Simulation summary

crystal & symmetry & method & result \\
\hline
InBaSiH & P3m1 & r²SCAN+rVV10 & conventional cell volume (4 atoms) 92.12 Å³; volume per atom 23.03 Å³ \\
MnCa5Cl12 & C2/m & r²SCAN+U+rVV10 & conventional cell volume (36 atoms) 959.0 Å³ \\
Na3PaF8 & I4/mmm & PBEsol & conventional cell volume (24 atoms) 323.2 Å³ \\
TlCs2Cl4 & I4/mmm & r²SCAN+rVV10 & conventional cell volume (Z = 2) 503.7 Å³ \\
Rh2TiY & P4/mmm & PET-OMat-S (machine-learned potential) & conventional cell volume 70.13 Å³; number of formula units Z 1; volume per atom 17.53 Å³ \\
Sc3CrO6 & R-3 & r²SCAN+D4 & conventional cell volume (hexagonal axes) 675.0 Å³; number of formula units Z 6 \\
CsCl-type thallium monoiodide & - & MACE-MPA-0 (machine-learned potential) & conventional cell volume 79.15 Å³; number of formula units Z 1; volume per atom 39.57 Å³ \\
Pd2Rh3 & R-3m & r²SCAN+rVV10 & conventional cell volume (hexagonal axes) 210.3 Å³; number of formula units Z 3; volume per atom 14.02 Å³ \\
KCu2PSe4 & I222 & SevenNet-l3i5 (machine-learned potential) & conventional cell volume 415.8 Å³; number of formula units Z 2; volume per atom 25.99 Å³ \\
CdAgLaAs2 & P3m1 & PET-OMAD-S (machine-learned potential) & conventional cell volume 116.9 Å³; number of formula units Z 1; volume per atom 23.38 Å³ \\
Sn2ZrTe2Se4 & Cm & r²SCAN+D3(BJ) & conventional cell volume 515.7 Å³; number of atoms in the cell 18; volume per atom 28.65 Å³ \\
Al7Cu24Sb & Amm2 & r2SCAN & conventional cell volume (64 atoms) 793.6 Å³ \\
Ni7Co4Fe & P-1 & r2SCAN & conventional cell volume 128.4 Å³; number of atoms in the cell 12; volume per atom 10.70 Å³ \\
ZnAg2CdBa & F222 & HSE06 & conventional cell volume (20 atoms) 520.0 Å³ \\
Cu2AgAsTe4 & I-42m & SG4 & conventional cell volume (Z = 2) 434.0 Å³ \\
AgTaO3 & R-3c & PET-MAD-S 1.6 (machine-learned potential) & conventional cell volume (hexagonal axes) 361.1 Å³; number of formula units Z 6; volume per atom 12.04 Å³ \\
Mo2Ta3 & Fmmm & EAM (force field) & conventional cell volume 338.8 Å³; number of formula units Z 4; volume per atom 16.94 Å³ \\
orthorhombic barium indium oxide & - & r2SCAN & conventional cell volume 613.4 Å³; number of atoms in the cell 36 \\
InSbTe3 & Cc & MACE-MPA-0 (machine-learned potential) & conventional cell volume (20 atoms) 774.1 Å³; volume per atom 38.71 Å³ \\
NiTlF3 & P6_3/mmc & PBE & conventional cell volume (10 atoms) 168.1 Å³; volume per atom 16.81 Å³ \\
Nb2Ba6O11 & P1 & PBE & conventional cell volume 351.3 Å³; number of formula units Z 1 \\
RbTl2NpBr6 & P21/c & r²SCAN+U & conventional cell volume (20 atoms) 778.4 Å³ \\
In4Pt4La3 & Immm & PBE & conventional cell volume (Z = 2) 522.9 Å³ \\
Ni4MgLi3O8 & R-3m & PBE+U & conventional cell volume (hexagonal axes) 428.2 Å³; number of atoms in the cell 48; volume per atom 8.920 Å³ \\